formula  space group  method  result
orthorhombic La2Ag2Sn  #71  r2SCAN  Re εr at 633 nm wavelength -2.1; imaginary part of the dielectric constant at a wavelength of 633 nm 16
cubic ScFeCo4  #216  r2SCAN  heat of formation -0.14 eV atom⁻¹